1. CdZr$_{4}$P$_{6}$O$_{24}$ (No. 148), p-type conduction: r2SCAN + spin-orbit coupling thermopower S with 1e+18 carriers/cm³ at 900 K 762 μV K⁻¹, thermopower S with 1e+19 carriers/cm³ at 900 K 564 μV K⁻¹, thermopower S with 1e+20 carriers/cm³ at 900 K 366 μV K⁻¹, thermopower S with 1e+21 carriers/cm³ at 900 K 172 μV K⁻¹
2. HfSrNa$_{2}$S$_{4}$ (No. 10): r2SCAN NN Hf–S separation 2.53 Å, NN Na–S separation 2.80 Å, NN Sr–S separation 2.88 Å
3. Au$_{3}$GeBi$_{2}$ (No. 139): PBEsol bulk modulus 87 GPa
4. Mo$_{3}$Te$_{2}$Se$_{2}$S$_{2}$ (No. 156), p-type conduction: HSE06 + spin-orbit coupling thermopower S with 1e+18 carriers/cm³ at 900 K 5 μV K⁻¹, thermopower S with 1e+19 carriers/cm³ at 900 K 6 μV K⁻¹, thermopower S with 1e+20 carriers/cm³ at 900 K 10 μV K⁻¹, thermopower S with 1e+21 carriers/cm³ at 900 K 27 μV K⁻¹
5. Zn$_{2}$Cu$_{3}$Y (No. 65): r2SCAN computed E$_{g}$ 0.00 eV
6. Po3Bi2 (R-3m), sheet, 3 layers: r2SCAN+D3(BJ) average nearest-neighbor distance 3.181 Å, thickness between the outermost atoms 28.76 Å, average interlayer spacing 10.51 Å
7. potassium azide (No. 166), shear strain of +2.25% between the [1-100] and [11-20] directions: r2SCAN+D3(BJ)-ATM lowest Γ-point phonon frequency excluding acoustic modes (imaginary reported as negative) 125.3 cm^-1, mean high-frequency relative permittivity 2.165, n$_{∞}$ (orientational average) 1.471; vs observed: unstrained KN3 (I4/mcm): electronic permittivity = 2.3
8. NbRhBa$_{2}$O$_{6}$ (No. 225): r2SCAN energy above hull (E$_{hull}$) 12 meV per atom, atomisation energy per atom 5.97 eV per atom, density 7.08 g/cm³